Computed values

Na2PmYTe4 (P2/m); r2SCAN+rVV10; energy spacing of the two uppermost valence bands: 0.00 eV
α-Ta2C (P-3m1); r2SCAN; incompressibility: 273 GPa
Ca2HgGe (Fm-3m); LDA (remark: without LO-TO splitting); highest phonon wavenumber at q = 0 (without LO–TO splitting): 191 1/cm
F-43m NbFeSb(110) on P21/c La2SiO5(010); r2SCAN+rVV10; work of separation: 1.19 J m⁻²; shortest film–substrate distance: 2.00 Å; interface dipole potential: 1.27 eV